Calculated properties

[r2SCAN+D4] monoclinic (H3O)Cl3 (space group C2/m): magnetic moment = 0.00 μB per formula unit
[r2SCAN+U] orthorhombic CrWO4 (space group Cmmm): magnetic moment = 4.00 μB per formula unit
[r2SCAN+U] rhombohedral CsLi2CeCl6 (space group R-3): magnetic moment = 1.0 μB per formula unit
[r2SCAN meta-GGA] CrB (space group Cmcm): magnetic moment = 0.00 μB per formula unit
[r2SCAN+rVV10] Cu2ReCl6 (space group Pnn2): magnetic moment = 0.00 μB per formula unit
[r2SCAN+rVV10] orthorhombic MoO2Cl2 (space group Fmm2): magnetic moment = 0.00 μB per formula unit
[r2SCAN+rVV10] orthorhombic NaAgSe (space group Cmcm): magnetic moment = 0.00 μB per formula unit
[r2SCANh] monoclinic Lu6In5SbO18 (space group Cm): magnetic moment = 0.00 μB per formula unit
[r2SCAN+rVV10] orthorhombic MgB2O4 (space group Pbcn): magnetic moment = 0.00 μB per formula unit
[r2SCAN meta-GGA] orthorhombic Ni7Pt4Te (space group Immm) (remark: the magnetic order is undecided): magnetic moment = 6.79 μB per formula unit
[r2SCAN+rVV10] CrZn3P4 (space group P21/c): magnetic moment = 0.00 μB per formula unit
[r2SCAN+rVV10] cubic Tl4AuI3 (space group Im-3m): magnetic moment = 0.00 μB per formula unit
[r2SCAN meta-GGA] tetragonal Mo23Rh4Al3 (space group P4/nmm): magnetic moment = 0.00 μB per formula unit
[r2SCAN+rVV10] Cs2CrI4 (space group P-1): magnetic moment = 0.00 μB per formula unit
[HSE12s] Fe9Ge (space group C2/m): magnetic moment = 26.37 μB per formula unit
[HSE03] monoclinic Zn3Pt6CoNi2 (space group C2/m) (remark: doubtful; another spin order may be lower): magnetic moment = 5.41 μB per formula unit
[r2SCAN meta-GGA] cubic Sb2O3: magnetic moment = 0.00 μB per formula unit
[r2SCAN meta-GGA] PdSc7B24O48 (space group P1) (remark: the magnetic order is undecided): magnetic moment = 1.00 μB per formula unit
[rev-vdW-DF2] trigonal W2V2Se3Te5 (space group P3m1) (remark: another spin order may be lower): magnetic moment = 1.62 μB per formula unit
[DFT (PBEsol)] cubic NbRuCoIr (space group F-43m) (remark: another spin order may be lower): magnetic moment = 1.07 μB per formula unit
[r2SCAN+rVV10] rhombohedral Bi8Se9 (space group R-3m): magnetic moment = 0.00 μB per formula unit
[r2SCAN meta-GGA] cubic Hf3InN (space group Pm-3m): magnetic moment = 0.00 μB per formula unit
[r2SCAN+rVV10] tetragonal Sr4Bi2O (space group I4/mmm): magnetic moment = 0.00 μB per formula unit
[DFT (PBE)] monoclinic Ir3Co2Al5 (space group C2/m): magnetic moment = 0.41 μB per formula unit
[r2SCAN meta-GGA] cubic Tm3In (space group Pm-3m) (remark: 4f moments left out): magnetic moment = 1.43 μB per formula unit
[PBEsol+SOC] HfV (space group Pm-3m) (remark: another spin order may be lower): magnetic moment = 2.33 μB per formula unit
[r2SCAN+rVV10] tetragonal K2HgGeSe4 (space group I-42m): magnetic moment = 0.00 μB per formula unit
[r2SCAN meta-GGA] rhombohedral MgMnTi2O6 (space group R3): magnetic moment = 0.00 μB per formula unit
[r2SCAN+rVV10] orthorhombic PtSnSb2 (space group Immm): magnetic moment = 0.00 μB per formula unit
[DFT-LDA] VCo2Pt (space group P4/mmm): magnetic moment = 0.75 μB per formula unit
[r2SCAN meta-GGA] monoclinic Zr4N3 (space group C2/m): magnetic moment = 0.00 μB per formula unit
[r2SCAN meta-GGA] triclinic Bi4Ru6O19 (space group P1): magnetic moment = 0.00 μB per formula unit